DFT results

| formula | symmetry | theory | result |
|---|---|---|---|
| 1H-CaAlSi | P-6m2 | DFT-r2SCAN | Ca RMS displacement per axis at 298 K 0.100 Å; Al RMS displacement per axis at 298 K 0.127 Å; Si RMS displacement per axis at 298 K 0.100 Å |
| ZrGeTe4 | Cmc21 | r2SCAN+rVV10 | Zr RMS displacement per axis at 298 K 0.091 Å; Ge RMS displacement per axis at 298 K 0.103 Å; Te RMS displacement per axis at 298 K 0.107 Å |
| CuZn2(PO4)2 | P-1 | DFT-r2SCAN | Cu RMS displacement per axis at 298 K 0.082 Å; Zn RMS displacement per axis at 298 K 0.086 Å; P RMS displacement per axis at 298 K 0.070 Å; O RMS displacement per axis at 298 K 0.089 Å |
| RbK2TlI4 | P2/m | r2SCAN+rVV10 | Rb RMS displacement per axis at 298 K 0.184 Å; K RMS displacement per axis at 298 K 0.187 Å; Tl RMS displacement per axis at 298 K 0.194 Å; I RMS displacement per axis at 298 K 0.185 Å |
| monoclinic VP₄ | C2/c | DFT-r2SCAN | V RMS displacement per axis at 298 K 0.069 Å; P RMS displacement per axis at 298 K 0.072 Å |
| orthorhombic NiSrGe₂ | Cmcm | DFT-r2SCAN | Sr RMS displacement per axis at 298 K 0.085 Å; Ni RMS displacement per axis at 298 K 0.089 Å; Ge RMS displacement per axis at 298 K 0.089 Å |
| trigonal SnGeTe₃ | P-31m | r2SCAN+rVV10 | Sn RMS displacement per axis at 298 K 0.140 Å; Ge RMS displacement per axis at 298 K 0.122 Å; Te RMS displacement per axis at 298 K 0.133 Å |
| SrIn2As2 | P63/mmc | r2SCAN+rVV10 | Sr RMS displacement per axis at 298 K 0.101 Å; In RMS displacement per axis at 298 K 0.104 Å; As RMS displacement per axis at 298 K 0.096 Å |
| cubic Ca₄P₂Te | Fd-3m | r2SCAN+rVV10 | Ca RMS displacement per axis at 298 K 0.128 Å; P RMS displacement per axis at 298 K 0.123 Å; Te RMS displacement per axis at 298 K 0.136 Å |
| tetragonal BeCdTe₂ | I-42d | r2SCAN+rVV10 | Cd RMS displacement per axis at 298 K 0.127 Å; Be RMS displacement per axis at 298 K 0.114 Å; Te RMS displacement per axis at 298 K 0.102 Å |
| monoclinic CrCuP₂S₆ | P2₁/c | r2SCAN+rVV10 | Cu RMS displacement per axis at 298 K 0.153 Å; Cr RMS displacement per axis at 298 K 0.088 Å; P RMS displacement per axis at 298 K 0.088 Å; S RMS displacement per axis at 298 K 0.101 Å |
| ZnBe3Te4 | P-43m | DFT-r2SCAN | Zn RMS displacement per axis at 298 K 0.102 Å; Be RMS displacement per axis at 298 K 0.104 Å; Te RMS displacement per axis at 298 K 0.086 Å |
| cubic K₂B₁₂H₁₂ | Fm-3 | DFT-r2SCAN | K RMS displacement per axis at 298 K 0.180 Å; B RMS displacement per axis at 298 K 0.152 Å; H RMS displacement per axis at 298 K 0.211 Å |
| orthorhombic CaP₆N₁₂H₄ | Cmce | DFT-r2SCAN | Ca RMS displacement per axis at 298 K 0.084 Å; P RMS displacement per axis at 298 K 0.060 Å; N RMS displacement per axis at 298 K 0.078 Å; H RMS displacement per axis at 298 K 0.167 Å |
| huntite-type GdAl₃B₄O₁₂ | - | DFT-r2SCAN | Gd RMS displacement per axis at 298 K 0.072 Å; Al RMS displacement per axis at 298 K 0.059 Å; B RMS displacement per axis at 298 K 0.063 Å; O RMS displacement per axis at 298 K 0.072 Å |
| chalcopyrite MgSiP₂ | I-42d | DFT-r2SCAN | Mg RMS displacement per axis at 298 K 0.106 Å; Si RMS displacement per axis at 298 K 0.082 Å; P RMS displacement per axis at 298 K 0.088 Å |
| trigonal TaHfLaO₆ | P-31c | DFT-r2SCAN | La RMS displacement per axis at 298 K 0.086 Å; Hf RMS displacement per axis at 298 K 0.072 Å; Ta RMS displacement per axis at 298 K 0.069 Å; O RMS displacement per axis at 298 K 0.088 Å |
| monoclinic BiKP₂Se₆ | P2₁ | r2SCAN+rVV10 | K RMS displacement per axis at 298 K 0.173 Å; Bi RMS displacement per axis at 298 K 0.155 Å; P RMS displacement per axis at 298 K 0.118 Å; Se RMS displacement per axis at 298 K 0.137 Å |
| trigonal PtRb₂F₆ | P-3m1 | DFT-r2SCAN | Rb RMS displacement per axis at 298 K 0.134 Å; Pt RMS displacement per axis at 298 K 0.105 Å; F RMS displacement per axis at 298 K 0.144 Å |
| rhombohedral NiZnO₂ | R-3m | r2SCAN+U | Zn RMS displacement per axis at 298 K 0.071 Å; Ni RMS displacement per axis at 298 K 0.063 Å; O RMS displacement per axis at 298 K 0.073 Å |
| hexagonal YN | P6₃/mmc | DFT-r2SCAN | Y RMS displacement per axis at 298 K 0.065 Å; N RMS displacement per axis at 298 K 0.077 Å |
| orthorhombic AlScSe₃ | Pnma | r2SCAN+rVV10 | Sc RMS displacement per axis at 298 K 0.106 Å; Al RMS displacement per axis at 298 K 0.110 Å; Se RMS displacement per axis at 298 K 0.106 Å |
| TiWO4 | P2/m | r2SCAN+U | Ti RMS displacement per axis at 298 K 0.079 Å; W RMS displacement per axis at 298 K 0.058 Å; O RMS displacement per axis at 298 K 0.074 Å |